DFT results

formula, symmetry, method, hole effective mass along the heaviest direction [m_e], density-of-states mass md* for holes [m_e], effective valence band density of states (300 K) [cm^-3]
Rh2MoO6, P42/mnm, HSE06+SOC, 2.7, 5.3, 3.1e+20
kesterite-type Cu2ZnGeTe4, -, HSE06+SOC, 0.38, 0.48, 8.2e+18
CuIn2AsSe2, I-4m2, HSE06+SOC, 0.69, 0.83, 1.9e+19